First-principles data

Compound, Space group, Theory, Remark, Result
In5Al2Sb7, "R3m, #160", DFT (PBE), -, "unit cell volume (hexagonal axes, 42 atoms) 1454 Å³; volume per atom 34.61 Å³"
Sc2InAlN4, Cmmm, DFT (PBEsol), -, unit cell volume 173.1 Å³; number of formula units Z 2
MnCoAl2, "P42/mmc, #131", DFT (r2SCAN), -, unit cell volume 199.8 Å³; number of atoms in the cell 16; volume per atom 12.49 Å³
BiCuI4, "P4122, #91", DFT (r2SCAN), -, unit cell volume 926.6 Å³; number of formula units Z 4
LiNaGeF6, "P312, #149", r²SCAN+SOC, -, unit cell volume 106.4 Å³; number of formula units Z 1
PbMg2H6, "P4/mmm, #123", LAK, -, unit cell volume (9 atoms) 116.0 Å³
ThZr3Bi, "I4/mmm, #139", r²SCAN+rVV10, -, unit cell volume (Z = 4) 527.4 Å³
Ge5AsTe4, "I4/mmm, #139", r²SCAN+rVV10, -, unit cell volume (Z = 2) 495.2 Å³
Lu3Au5, P-62m, DFT (PBEsol), -, unit cell volume (8 atoms) 163.8 Å³
Fe9Co2Pd, "P4/mmm, #123", DFT (PBEsol), -, unit cell volume (12 atoms) 137.6 Å³; volume per atom 11.47 Å³
HfNbN2, "P-6m2, #187", PET-OMAD-S (machine-learned potential), -, unit cell volume 43.54 Å³; number of atoms in the cell 4; volume per atom 10.88 Å³
Dy3V3In, P21/m, DFT (PBE), -, unit cell volume (Z = 2) 323.7 Å³; volume per atom 23.12 Å³
nickel germanide (NiGe), "P63/mmc, #194", DFT-LDA, -, unit cell volume 52.83 Å³; number of formula units Z 2; volume per atom 13.21 Å³
Rb3Cu2MgBr9, "P-3m1, #164", r²SCAN+rVV10, -, unit cell volume (Z = 1) 417.0 Å³; volume per atom 27.80 Å³
CoNi4Pd3, "Cmmm, #65", DFT (r2SCAN), -, unit cell volume 198.2 Å³; number of atoms in the cell 16
YScOSe2, "P4/nmm, #129", hybrid DFT (HSE06), -, unit cell volume 206.0 Å³; number of formula units Z 2
Y2CuAgC, P4/mmm, optB88-vdW, -, unit cell volume (5 atoms) 95.46 Å³
Mg3RhCu2In3, "P-62m, #189", MACE-MPA-0 (machine-learned potential), -, unit cell volume 167.2 Å³; number of formula units Z 1
Ti2AlCu, "P4/mmm, #123", EAM (force field), doubtful: it relaxed to a cell whose proportions differ from the given one's by over 8%, unit cell volume 64.22 Å³; number of formula units Z 1
Mg2AsI, "R3m, #160", PBE+D3(BJ), -, unit cell volume (hexagonal axes) 367.7 Å³; number of formula units Z 3
SrNiGeZn2, "Cmcm, #63", DFT (PBEsol), -, unit cell volume (20 atoms) 366.0 Å³; volume per atom 18.30 Å³
BaPbTiSnO6, I-4m2, SevenNet-l3i5+D3(BJ) (machine-learned potential), -, unit cell volume (20 atoms) 266.9 Å³
dolomite-type barium titanium borate, -, DFT (r2SCAN), -, unit cell volume (hexagonal axes) 361.2 Å³; number of formula units Z 3
BaSrZn2Sn2, P-3m1, DFT-LDA, -, unit cell volume 165.7 Å³; number of formula units Z 1; volume per atom 27.61 Å³